Simulation summary

rock-salt CaTe (space group Fm-3m) by GGA-PBE → G (polycrystalline average) 23.6 GPa, isotropic modulus of elasticity E 58.4 GPa, Poisson's ratio (polycrystalline average) 0.237, elastic stiffness constant C11 82.3 GPa, elastic stiffness constant C12 14.5 GPa, elastic stiffness constant C13 14.5 GPa
Y₄PAsBi₂ (space group P2/m), keeping the Sc₄PAsBi₂ lattice by r2SCAN+SOC → calculated band gap 0.0 eV
Sr₂Ru₃O₁₀ (space group P1̄) by r²SCAN → average Bader charge of Sr 1.69 e, average Bader charge of Ru 2.16 e, average Bader charge of O -0.99 e
C₁₄H₁₈Cl₂HgN₂ (space group P4̄b2) by r2SCAN+rVV10 → K0 14 GPa